| Crystal | Space group | System | Theory | Result |
|---|---|---|---|---|
| MgxZn1−xTe (x = 0.75) | P63mc | randomly mixed alloy | DFT-HSE06 | theoretical Eg (with SOC) 2.70 eV; theoretical bowing constant of the band gap 0.85 eV |
| Cu(111) on La-ended La2SiO5(010) (X1 oxyorthosilicate structure) | - | - | r2SCAN+rVV10 | film–substrate separation 1.91 Å |
| P-4m2 CdZnTe2(112) [zincblende (110)] on R-3m KSmS2(10-14) | - | - | r2SCAN+rVV10 | work of separation (WoS) 0.41 J/m²; shortest interatomic distance across the interface 2.60 Å; interface dipole (ID) 1.00 eV |
| La3SnN | P63/mmc | - | r2SCAN+rVV10 | Vzz at the La nucleus 9.85 ×10²¹ V/m²; EFG asymmetry parameter η at the La site 0.25; abs(CQ) for La 49.1 MHz; highest-frequency La NQR line 10.4 MHz; Vzz at the Sn nucleus 0.22 ×10²¹ V/m²; EFG asymmetry parameter η at the Sn site 0.00 |